Formula  Symmetry  Method  Remark  Result
Co2NbSi2  I4/mmm  AM05  -  unit-cell volume (10 atoms) 124.6 Å³
BaPd$_{2}$Ga  R$\bar{3}$m  DFT-r2SCAN  -  unit-cell volume (hexagonal axes, Z = 3) 283.6 Å³
MgHgSn$_{2}$AsP$_{3}$  P1  MACE-MPA-0 (machine-learned potential)  -  unit-cell volume (8 atoms) 210.3 Å³
Eu$_{2}$Mn(BO$_{3}$)$_{2}$  C2/m  r2SCAN+U  -  unit-cell volume (Z = 2) 258.7 Å³
YMn2Sn2  I4/mmm  PET-OMat-S (machine-learned potential)  not the ground state  unit-cell volume 212.5 Å³; number of atoms in the cell 10
Hg$_{2}$Mg$_{4}$SeTe$_{5}$  P3m1  DFT-PBEsol  -  unit-cell volume 390.6 Å³; number of atoms in the cell 12
Au2ZnGeTe2Se2  P1  DFT-PBEsol  -  unit-cell volume (8 atoms) 206.2 Å³
Ag$_{2}$CuSiO$_{4}$  I$\bar{4}$  AM05  -  unit-cell volume 204.4 Å³; number of atoms in the cell 16
zinc-blende InP  F-43m  SevenNet-0 (machine-learned potential)  -  unit-cell volume 211.4 Å³; number of formula units Z 4; volume per atom 26.43 Å³
Pt$_{4}$Au  I4/m  EAM (force field)  -  unit-cell volume (10 atoms) 153.8 Å³
SrHfO$_{3}$  C2/m  SCAN+rVV10  -  unit-cell volume 295.9 Å³; number of atoms in the cell 20; volume per atom 14.80 Å³
Bi3FeMo2O12  C2/c  BLYP  -  unit-cell volume 1081 Å³; number of formula units Z 4
Ag$_{2}$SeS  R$\bar{3}$m  PBE+D3  -  unit-cell volume (hexagonal axes, 12 atoms) 228.3 Å³; volume per atom 19.03 Å³
Tl$_{4}$MoO$_{5}$  P2$_{1}$3  DFT-r2SCAN  -  unit-cell volume 1002 Å³; number of atoms in the cell 40
Fe$_{4}$Rh$_{3}$Ir  Pmmm  DFT-r2SCAN  -  unit-cell volume (Z = 1) 107.6 Å³
Rb$_{2}$GaBrF$_{4}$  P4/mmm  r2SCAN+rVV10  -  unit-cell volume (8 atoms) 152.5 Å³